We ran DFT (PBE) on Ba3VTe4Br (I4/mcm) and found that its maximum atomic magnetic moment μ_max is 1.77 μB, its magnetization is 0.07 T, its magnitude of the spin polarization at the Fermi level is 100 % and its energy of the lowest non-ferromagnetic order relative to the ferromagnetic state is 1.3 meV per magnetic atom.
When the CoFe3 (110) surface (P4/mmm) (4.0 Å film) is calculated with PW91, the DOS within ~0.2 eV of E_F is 0.958 states/eV per atom, the spin polarization near E_F is -66.31 % and the maximum atom-resolved spin moment is 2.735 μB.
We ran r2SCAN+rVV10 on In4SnS4 (Pa-3) and found that its crystallographic density D_x is 4.90 g/cc, its E_hull (compound itself excluded from the hull) is -23 meV/atom and its E_coh is 3.58 eV atom⁻¹. Experimentally, In4SnS4 (cubic) has a density of 4.981 g/cm³ (calculated from X-ray cell).
We ran G0W0 with spin-orbit coupling on Na3AuTe2 (Ibam) and found that its calculated energy band gap is 3.47 eV.
When Ti2BBi2 (P63/mmc) is calculated with DFT (PBE), the magnetic moment is 0.00 Bohr magnetons per atom.
When BaNbS2 (P2/c) is calculated with r2SCAN meta-GGA, the crystallographic density D_x is 5.27 g/cc and the E_coh is 5.10 eV atom⁻¹.
When MgTe2O5 (Pbcn) is calculated with r2SCAN meta-GGA, the calculated Kane parameter E_p for the transition across the lowest direct bandgap is 0.00 eV.
When Tl2VBr4F2 (I4/mmm) is calculated with r2SCAN+rVV10, the maximum atomic magnetic moment μ_max is 0.72 μB, the magnetization is 0.00 T and the energy of the lowest non-ferromagnetic order relative to the ferromagnetic state is -1 meV per magnetic atom.
When Cs2Ag2TiTe4 (P42/mcm) (no spin) is calculated with DFT (PBE), the heat of formation is -0.75 eV atom⁻¹.
We ran HSE06 hybrid DFT on TaRuSb (F-43m) and found that its calculated energy band gap is 1.30 eV.
When MgZn2O3 (Cm) is calculated with DFT (PBE), the cell parameter a is 10.85 angstrom, the b-axis lattice constant is 3.276 angstrom and the c-axis length is 9.193 angstrom.
When FeScO2(OH)2 (Cc) (double counting: following, kelvin: 600) is calculated with PBEsol+DMFT at 600 K, the magnetic-ion share of the DMFT DOS at the gap edge where that share is smaller (0 if gapless or if a wide band sets the gap) is 41 %.
When elpasolite Cs2KAlF6 (Fm-3m) is calculated with HSE06 hybrid DFT, the calculated lowest direct bandgap is 9.20 eV.
We ran MACE-MPA-0 (machine-learned potential) on Li2TaNbSe6 (R3) and found that its heat of formation is -0.73 eV atom⁻¹.
We ran DFT (PBEsol) on CsBiSe2 (R-3m) (on the lattice of TlBiSe2) and found that its calculated energy band gap is 0.66 eV.
We ran r2SCAN with spin-orbit coupling on SrMg2Bi2 (P-3m1) and found that its E_inv (r2SCAN, negative for inverted bands) is 0.53 eV.
When wurtzite-derived Zn2PN3 is calculated with HSE06 hybrid DFT, the calculated lowest direct bandgap is 4.97 eV.
When LiHg2InTe4 (I-42m) is calculated with DFT (PBEsol), the ε_∞ is 10.96, the minimum optical phonon frequency at q = 0 is 25 1/cm, the highest zone-centre vibrational frequency including the LO shift is 325 1/cm, the average Born effective charge of In is 2.73 e and the highest principal index of refraction is 3.32.
When HgMgS2 (P3m1) is calculated with DFT (PBEsol) (remark: doubtful), the direction-averaged optical dielectric constant is 6.878, the average lattice thermal conductivity at room temperature is 3.210 W m-1 K-1, the lattice thermal conductivity perpendicular to the c axis at room temperature is 3.984 W m-1 K-1, the lattice thermal conductivity κ_L along c at room temperature is 1.662 W m-1 K-1, the orientation-averaged phonon thermal conductivity at room temperature for isotopically pure material is 3.252 W m-1 K-1 and the mean long-wavelength refractive index is 2.623.
We ran r2SCAN+rVV10 on LaPdBi2 (P4/nmm) and found that its magnetic moment is 0.00 Bohr magnetons per atom.
We ran DFT (PBEsol) on SrZn2N2 (P-3m1) and found that its shear modulus (VRH average) is 82.69 GPa, its Young's modulus (Voigt–Reuss–Hill average) is 202.4 GPa, its elastic stiffness constant C11 is 226.0 GPa, its elastic stiffness constant C12 is 57.01 GPa and its elastic stiffness constant C13 is 75.52 GPa.
We ran r2SCAN meta-GGA on the TiSi (010) surface (Cmmm) (8.4 Å film) and found that its calculated energy band gap is 0.00 eV. Measurements on bulk TiSi (Pnma) find a band gap of 0 eV (metallic, no gap).
When the (100) surface of HfZrO4 (P21) (10.2 Å film) is calculated with WC (remark: doubtful: it includes the strain energy of another functional's geometry), the surface energy is 1.72 J m-2.
We ran r2SCAN meta-GGA on K2NiP2 (Cmcm) and found that its crystallographic density D_x is 2.71 g/cc, its E_hull (compound itself excluded from the hull) is -35 meV/atom and its E_coh is 3.21 eV atom⁻¹.
When In3GaSe4 (P3m1) (+1% uniaxial strain along [1-100]) is calculated with PBE+D3(BJ), the calculated min. direct gap is 0.251 eV.
We ran r2SCAN meta-GGA on SrBO2(ClO2) (Cm) and found that its crystallographic density D_x is 2.96 g/cc, its E_hull (compound itself excluded from the hull) is 390 meV/atom and its E_coh is 4.65 eV atom⁻¹.
When Sr4Be3Ge3F2 (R3m) is calculated with r2SCAN meta-GGA, the magnetic moment is 0.00 Bohr magnetons per atom.
When Ag2S (P21/c) is calculated with DFT (PBEsol), the crystallographic density D_x is 7.40 g/cc. When Ag2S (P21/c) is measured, the density is 7.234 g/cm³ (α, monoclinic, pycnometric).
We ran r2SCAN meta-GGA on TcMnAs (P-62m) and found that its crystallographic density D_x is 8.53 g/cc, its E_coh is 4.42 eV atom⁻¹ and its DOS at E_F is 0.52 per eV per atom.
When CdCNi3 (Pm-3m) (on the lattice of MgCNi3) is calculated with DFT (PBE), the magnetic moment is 0.00 Bohr magnetons per atom.
When NdMnO3 (Pnma) is calculated with r2SCAN+U fit to orders, Monte Carlo, the Curie point from a fit to magnetic orderings is 167 K.
When Li2CeIBr5 (Cm) is calculated with r2SCAN+rVV10, the volume per atom is 29.8 Å3/atom.